HfTi3Mo2Pt2 (space group I4mm), +2.4% biaxial strain in the (110) plane by rev-vdW-DF2 -> cell volume per atom 17 Å³ per atom